Computed values

compound & method & work of separation W_sep [J/m²] & shortest nearest-neighbor distance across the interface [Å] & work function difference (NbSe₂ minus ZrN) [eV] \\
\hline
P63/mmc NbSe2(0001) on Fm-3m ZrN(100) & r²SCAN+rVV10 & 1.79 & 2.76 & 3.60 \\